When monoclinic V2IrS4 (C2/m, #12) is calculated with DFT (r2SCAN), the average Bader volume per Ir atom is 15.2 Å3, the average Bader volume per V atom is 9.8 Å3 and the average Bader volume per S atom is 19.7 Å3.

We ran r2SCAN+D3(BJ) on a nanosheet of trigonal Ti2HfSe6 (P-31m, #162) (2-layer) and found that its E_vac − E_CBM is 5.4 eV.

We ran DFT-PBEsol on monoclinic Co3RbO6 (C2/m, #12) (biaxially strained by +2% in the (010) plane) and found that its calculated bandgap energy is 0.0 eV.

When Pnma PdGe(111) on I4/mmm MoSi2(001) is calculated with r2SCAN+rVV10, the work of separation (WoS) is 2.66 J/m^2, the smallest cross-interface atomic separation is 2.26 Å and the work function of PdGe minus that of MoSi2 is -0.05 eV.